compound, symmetry, case, method, remark, density of electronic states g(E) within roughly 0.4 eV on either side of the Fermi level [states/eV per atom]
Mg-Au-Sn compound Mg3Au4Sn, #229, "substitutional Ga impurity at the Sn site, on 1 of 4 sublattice sites", HISS, -, 0.230
Mg14YSc, P4/mmm, "In substituting for Mg (next to 8 Mg), 3.57% In", DFT-HSE06, -, 0.442
YbMgSi (ytterbium magnesium silicide), #62, "substitutional Ag impurity at the Mg site, on 1 of 8 sublattice sites", DFT-r2SCAN, -, 5.016
CoAg6Al, P4/mmm, on the lattice of CoPt6Al, DFT-PBEsol, doubtful, 0.618